Calculated properties

Calculations on C4CsKN4Ni [C2/c] with DFT-r2SCAN yield an isochoric heat capacity (50 K) of 78 J/(mol K), an isochoric heat capacity (100 K) of 126 J/(mol K), an isochoric heat capacity (200 K) of 182 J/(mol K), an isochoric heat capacity (298 K) of 208 J/(mol K), an isochoric heat capacity (600 K) of 236 J/(mol K) and an isochoric heat capacity (1000 K) of 253 J/(mol K).
With DFT-r2SCAN, we obtain for PSTb [Pnma] an isochoric heat capacity (50 K) of 15.9 J/(mol K), an isochoric heat capacity (100 K) of 38.4 J/(mol K), an isochoric heat capacity (200 K) of 60.6 J/(mol K), an isochoric heat capacity (298 K) of 67.5 J/(mol K), an isochoric heat capacity (600 K) of 72.9 J/(mol K) and an isochoric heat capacity (1000 K) of 74.1 J/(mol K).
With DFT-r2SCAN, we obtain for LaNiSn2 [Cmcm] an isochoric heat capacity (50 K) of 42.4 J/(mol K), an isochoric heat capacity (100 K) of 74.8 J/(mol K), an isochoric heat capacity (200 K) of 92.0 J/(mol K), an isochoric heat capacity (298 K) of 96.0 J/(mol K), an isochoric heat capacity (600 K) of 98.8 J/(mol K) and an isochoric heat capacity (1000 K) of 99.6 J/(mol K).
Calculations on Ba4KOSb3 [I4/mcm] with r2SCAN+rVV10 yield an isochoric heat capacity (50 K) of 121.5 J/(mol K), an isochoric heat capacity (100 K) of 180.0 J/(mol K), an isochoric heat capacity (200 K) of 209.7 J/(mol K), an isochoric heat capacity (298 K) of 217.8 J/(mol K), an isochoric heat capacity (600 K) of 222.3 J/(mol K) and an isochoric heat capacity (1000 K) of 224.1 J/(mol K).
With DFT-r2SCAN, we obtain for Gd5Lu3O12 [I212121] an isochoric heat capacity (50 K) of 78 J/(mol K), an isochoric heat capacity (100 K) of 188 J/(mol K), an isochoric heat capacity (200 K) of 340 J/(mol K), an isochoric heat capacity (298 K) of 412 J/(mol K), an isochoric heat capacity (600 K) of 474 J/(mol K) and an isochoric heat capacity (1000 K) of 490 J/(mol K).
With DFT-r2SCAN, we obtain for Ti4GeC3 [P63/mmc] an isochoric heat capacity (50 K) of 13.6 J/(mol K), an isochoric heat capacity (100 K) of 49.6 J/(mol K), an isochoric heat capacity (200 K) of 111.2 J/(mol K), an isochoric heat capacity (298 K) of 146.4 J/(mol K), an isochoric heat capacity (600 K) of 183.2 J/(mol K) and an isochoric heat capacity (1000 K) of 193.6 J/(mol K).
With DFT-r2SCAN, we obtain for Al3Fe3Mn2 [Immm] an isochoric heat capacity (50 K) of 24.8 J/(mol K), an isochoric heat capacity (100 K) of 90.4 J/(mol K), an isochoric heat capacity (200 K) of 156.8 J/(mol K), an isochoric heat capacity (298 K) of 178.4 J/(mol K), an isochoric heat capacity (600 K) of 193.6 J/(mol K) and an isochoric heat capacity (1000 K) of 197.6 J/(mol K).
Calculations on Nb2O3 [C2/c] with DFT-r2SCAN yield an isochoric heat capacity (50 K) of 7.0 J/(mol K), an isochoric heat capacity (100 K) of 30.0 J/(mol K), an isochoric heat capacity (200 K) of 72.0 J/(mol K), an isochoric heat capacity (298 K) of 94.5 J/(mol K), an isochoric heat capacity (600 K) of 115.5 J/(mol K) and an isochoric heat capacity (1000 K) of 121.5 J/(mol K).
Calculations on F6GaV [R-3] with r2SCAN+U yield an isochoric heat capacity (50 K) of 21.6 J/(mol K), an isochoric heat capacity (100 K) of 69.6 J/(mol K), an isochoric heat capacity (200 K) of 133.6 J/(mol K), an isochoric heat capacity (298 K) of 162.4 J/(mol K), an isochoric heat capacity (600 K) of 188.8 J/(mol K) and an isochoric heat capacity (1000 K) of 195.2 J/(mol K).
With r2SCAN+rVV10, we obtain for ordered SnSe0.5S0.5 [Pmn21] an isochoric heat capacity (50 K) of 22.2 J/(mol K), an isochoric heat capacity (100 K) of 37.0 J/(mol K), an isochoric heat capacity (200 K) of 45.8 J/(mol K), an isochoric heat capacity (298 K) of 48.0 J/(mol K), an isochoric heat capacity (600 K) of 49.4 J/(mol K) and an isochoric heat capacity (1000 K) of 49.8 J/(mol K).
With DFT-r2SCAN, we obtain for Cu4P8Si [I41/a] an isochoric heat capacity (50 K) of 58 J/(mol K), an isochoric heat capacity (100 K) of 140 J/(mol K), an isochoric heat capacity (200 K) of 235 J/(mol K), an isochoric heat capacity (298 K) of 277 J/(mol K), an isochoric heat capacity (600 K) of 311 J/(mol K) and an isochoric heat capacity (1000 K) of 320 J/(mol K).
Calculations on AsBa2CuO [P21/m] with r2SCAN+rVV10 yield an isochoric heat capacity (50 K) of 50.0 J/(mol K), an isochoric heat capacity (100 K) of 88.5 J/(mol K), an isochoric heat capacity (200 K) of 112.0 J/(mol K), an isochoric heat capacity (298 K) of 118.5 J/(mol K), an isochoric heat capacity (600 K) of 123.0 J/(mol K) and an isochoric heat capacity (1000 K) of 124.0 J/(mol K).